DFT results

r2SCAN+rVV10 gives Sb3AsS6 (space group P21/m) a cell volume of 494.8 Å³ and a number of atoms in the cell of 20.

r2SCAN+rVV10 predicts that Nd4AsTe3 (space group Cmmm) has a unit-cell volume of 490.6 Å³ and a number of formula units Z of 2.